Simulation summary

Task: estimate the r²SCAN result for ZrTi3Sb2 (Pmc21).
Answer: sizes of spin moments (with spin-orbit coupling, Zr) 0.19 μB

Q: What does r²SCAN give for EuIr2Al2 (P4/nmm, #129) (element: Eu)?
A: The range of the isomer shifts of ¹⁵¹Eu's sites is 0.00 mm/s and the quadrupole coupling of ¹⁵¹Eu is 1.00 mm/s.

Q: What does r2SCAN+rVV10 give for Sr7Bi3O2 (I4/mmm, #139)?
A: The rms displacement along one axis at 298 K (Sr) is 0.112 Å, the rms displacement along one axis at 298 K (Bi) is 0.104 Å and the rms displacement along one axis at 298 K (O) is 0.109 Å.

Q: What does r²SCAN give for W6Fe7 (R-3m, #166)?
A: The largest atomic moment is 2.63 μB, the magnetisation is 0.00 T, the size of the spin polarisation at Fermi level is 0.00 % and the lead of parallel spins over the best other order is -10 meV per magnetic atom.

Task: estimate the PET-OMat-S (machine-learned potential) result for BaAu3 (R-3m).
Answer: volume 27.0 Å³/atom

Q: What does r²SCAN give for SnTa2O6 (C2/m, #12)?
A: The formation energy is -2.63 eV/atom.

Q: What does r²SCAN give for Hf3Pt12Al (P4/mmm)?
A: The interband ε2 (3 eV) is 25 and the interband ε2 (5 eV) is 10.

Q: What does r²SCAN give for MgIrSn (F-43m, #216)?
A: The absorption of a small sphere in water (400 to 700 nm) is 23 μm²/μm³ and the absorption of a small sphere in water (700 to 1350 nm) is 4.5 μm²/μm³.